DFT results

1. ZrCu4Ga (space group F-43m): r2SCAN meta-GGA (remark: metallic, and in good metals electrons carry most of the heat) K/G 7.12, longitudinal speed of sound 4.56 km/s, transverse acoustic velocity 1.57 km/s, average speed of sound 1.78 km/s, Debye temperature θ_D 221 K, glass limit of κ_lat 0.75 W/(m K)
2. AlRhO3 (space group P63/mmc): r2SCAN meta-GGA distance to the convex hull 39 meV/atom, E_coh 5.59 eV per atom, density ρ 5.98 g/cc